First-principles data

MnP-type vanadium monosulfide
functional: DFT-PBEsol
volume of the conventional unit cell: 103.9 Å³
number of formula units Z: 4

orthorhombic TiRuO4 (space group No. 65)
functional: DFT-PBE
volume of the conventional unit cell (12 atoms): 129.7 Å³

macedonite (lead titanate)
functional: DFT-HSE06
volume of the conventional unit cell (5 atoms): 67.95 Å³

monoclinic rubidium tungstate (space group No. 12)
functional: PET-MAD-S 1.6+D3(BJ) (machine-learned potential)
volume of the conventional unit cell (Z = 4): 557.7 Å³

trigonal Ag5Al (space group No. 164)
functional: EAM (force field)
volume of the conventional unit cell: 101.6 Å³
number of atoms in the cell: 6
volume per atom: 16.93 Å³

trigonal HgAlSeI (space group No. 156)
functional: DFT-r2SCAN
volume of the conventional unit cell (4 atoms): 131.1 Å³
volume per atom: 32.78 Å³

CsTlTiTe3 (space group C2/c)
functional: r²SCAN+rVV10
volume of the conventional unit cell: 907.9 Å³
number of atoms in the cell: 24

Ru2Pt3Ag (space group P4/mmm)
functional: DFT-HSE06
volume of the conventional unit cell: 89.03 Å³
number of formula units Z: 1

Sc3Sn (space group Pm-3m)
functional: SCAN
volume of the conventional unit cell (4 atoms): 90.96 Å³
volume per atom: 22.74 Å³

hexagonal Pt5Cu (space group No. 189)
functional: MEAM (force field)
volume of the conventional unit cell: 87.95 Å³
number of atoms in the cell: 6

Ni8GaSi (space group P4/m)
functional: r²SCAN+rVV10
volume of the conventional unit cell (Z = 1): 106.3 Å³

orthorhombic NaGe2N3 (space group No. 36)
functional: MACE-MPA-0 (machine-learned potential)
volume of the conventional unit cell (24 atoms): 302.4 Å³

cubic ZrVRu2 (space group No. 225)
functional: DFT-r2SCAN
volume of the conventional unit cell: 246.9 Å³
number of formula units Z: 4

trigonal Hf2ZrSeTe5 (space group No. 156)
functional: r²SCAN+D3(BJ)
volume of the conventional unit cell (9 atoms): 268.8 Å³

trigonal In2Ga2SSe3 (space group No. 156)
functional: r²SCAN+D3(BJ)
volume of the conventional unit cell: 209.3 Å³
number of formula units Z: 1

hexagonal Cu3Sn (space group No. 194)
functional: DFT-PBEsol
volume of the conventional unit cell (Z = 2): 111.1 Å³

monoclinic In2Sb2Se3Te3 (space group No. 8)
functional: rev-vdW-DF2
volume of the conventional unit cell: 598.4 Å³
number of atoms in the cell: 20

orthorhombic FLiBe (space group No. 62)
functional: r²SCAN+rVV10
volume of the conventional unit cell (28 atoms): 248.6 Å³
volume per atom: 8.880 Å³

monoclinic Li3Hg2SbO6 (space group No. 12)
functional: AM05
volume of the conventional unit cell: 283.9 Å³
number of atoms in the cell: 24

antifluorite magnesium plumbide
functional: vdW-DF2
volume of the conventional unit cell: 355.7 Å³
number of atoms in the cell: 12
volume per atom: 29.64 Å³

monoclinic sodium orthoantimonate (space group No. 13)
functional: r²SCAN+rVV10
volume of the conventional unit cell: 191.4 Å³
number of atoms in the cell: 16

monoclinic Ag4HgGe2S7 (space group No. 9)
functional: DFT-r2SCAN
volume of the conventional unit cell (56 atoms): 1271 Å³

CuSi2 (space group Fm-3m)
functional: DFT-r2SCAN
volume of the conventional unit cell: 176.7 Å³
number of formula units Z: 4
volume per atom: 14.72 Å³

In2AlGaN4 (space group Pm)
functional: DFT (LDA)
volume of the conventional unit cell (8 atoms): 101.7 Å³